Calculated properties

r²SCAN gives Y5Bi (Cmmm, no. 65) an ε_2 at 3 eV excluding the intraband (Drude) term of 12 and an ε_2 at 5 eV excluding the intraband (Drude) term of 5.9. r²SCAN gives DyHg3 (P63/mmc, no. 194) an ε_2 at 3 eV excluding the intraband (Drude) term of 10 and an ε_2 at 5 eV excluding the intraband (Drude) term of 5.2. r²SCAN predicts that HfAgZn2 (Cmcm) has an ε_2 at 0.5 eV excluding the intraband (Drude) term of 51, an ε_2 at 0.75 eV excluding the intraband (Drude) term of 41, an ε_2 at 1 eV excluding the intraband (Drude) term of 39, an ε_2 at 1.25 eV excluding the intraband (Drude) term of 33, an ε_2 at 1.5 eV excluding the intraband (Drude) term of 25 and an ε_2 at 2 eV excluding the intraband (Drude) term of 19. r²SCAN gives YNi2Zn10 (Fmmm, no. 69) an ε_2 at 3 eV excluding the intraband (Drude) term of 16 and an ε_2 at 5 eV excluding the intraband (Drude) term of 7.3. r²SCAN predicts that Y4N3S (P63/mmc, no. 194) has an ε_2 at 0.5 eV excluding the intraband (Drude) term of 1.2, an ε_2 at 0.75 eV excluding the intraband (Drude) term of 22, an ε_2 at 1 eV excluding the intraband (Drude) term of 22, an ε_2 at 1.25 eV excluding the intraband (Drude) term of 7.6, an ε_2 at 1.5 eV excluding the intraband (Drude) term of 2.7 and an ε_2 at 2 eV excluding the intraband (Drude) term of 0.68. r²SCAN predicts that Zr5Bi (P-62m) has an ε_2 at 0.5 eV excluding the intraband (Drude) term of 44, an ε_2 at 0.75 eV excluding the intraband (Drude) term of 47, an ε_2 at 1 eV excluding the intraband (Drude) term of 48, an ε_2 at 1.25 eV excluding the intraband (Drude) term of 38, an ε_2 at 1.5 eV excluding the intraband (Drude) term of 30 and an ε_2 at 2 eV excluding the intraband (Drude) term of 29. r²SCAN gives Dy2OsB6 (Pbam, no. 55) an ε_2 at 3 eV excluding the intraband (Drude) term of 14 and an ε_2 at 5 eV excluding the intraband (Drude) term of 10. r²SCAN+rVV10 predicts that Nb2Se3 (P3m1, no. 156) has an ε_2 at 3 eV excluding the intraband (Drude) term of 16 and an ε_2 at 5 eV excluding the intraband (Drude) term of 12. r²SCAN gives ThRu3C (Pm-3m, no. 221) an ε_2 at 3 eV excluding the intraband (Drude) term of 20 and an ε_2 at 5 eV excluding the intraband (Drude) term of 19. r²SCAN predicts that ZrNbBi (I4/mmm, no. 139) has an ε_2 at 3 eV excluding the intraband (Drude) term of 11 and an ε_2 at 5 eV excluding the intraband (Drude) term of 14. r²SCAN gives Nb2InB (R-3m, no. 166) an ε_2 at 3 eV excluding the intraband (Drude) term of 22 and an ε_2 at 5 eV excluding the intraband (Drude) term of 11. r²SCAN gives BaAg2Al (R-3m, no. 166) an ε_2 at 3 eV excluding the intraband (Drude) term of 3.8 and an ε_2 at 5 eV excluding the intraband (Drude) term of 3.5.